compound	symmetry	experiment	method	result
triclinic RbAg<sub>2</sub>NbCl<sub>8</sub>	No. 2	-	r2SCAN+rVV10	ΔE<sub>hull</sub> 90 meV/atom; cohesive energy 3.39 eV per atom; ρ<sub>calc</sub> 3.44 g/cc
LiCaMnH8	I-4	-	DFT (r2SCAN)	ΔE<sub>hull</sub> 20 meV/atom; cohesive energy 2.61 eV per atom; ρ<sub>calc</sub> 1.99 g/cc
C12H16CdN2O8	C2/m	-	r2SCAN+rVV10	ΔE<sub>hull</sub> 139 meV/atom; cohesive energy 4.75 eV per atom; ρ<sub>calc</sub> 1.96 g/cc
α-C2SH (Ca<sub>2</sub>SiO<sub>3</sub>(OH)<sub>2</sub>)	-	density 2.8 g/cm³ (α-dicalcium silicate hydrate, orthorhombic)	DFT (r2SCAN)	ΔE<sub>hull</sub> 0.0 meV/atom; cohesive energy 5.42 eV per atom; ρ<sub>calc</sub> 2.74 g/cc
monoclinic RbCuHgSe<sub>2</sub>	No. 13	-	r2SCAN+rVV10	ΔE<sub>hull</sub> 63 meV/atom; cohesive energy 2.81 eV per atom; ρ<sub>calc</sub> 6.17 g/cc; DFT+SOC formation energy -0.587 eV per atom
CaGaSiH	P3m1	-	DFT (r2SCAN)	ΔE<sub>hull</sub> 16 meV/atom; cohesive energy 3.44 eV per atom; ρ<sub>calc</sub> 3.39 g/cc
triclinic C<sub>14</sub>H<sub>12</sub>O<sub>3</sub>	No. 2	-	r2SCAN+rVV10	ΔE<sub>hull</sub> 187 meV/atom; cohesive energy 5.19 eV per atom; ρ<sub>calc</sub> 1.37 g/cc
CrTiIrO6	P42nm	-	r2SCAN+U	ΔE<sub>hull</sub> 40 meV/atom; ρ<sub>calc</sub> 6.92 g/cc; DFT+SOC formation energy -2.134 eV per atom